Within DFT (r2SCAN), Al<sub>3</sub>WV<sub>12</sub> in Pmmm is found to have a Bader partial charge averaged over V sites of 0.24 e, a Bader partial charge averaged over W sites of -1.72 e and a Bader partial charge averaged over Al sites of -0.39 e.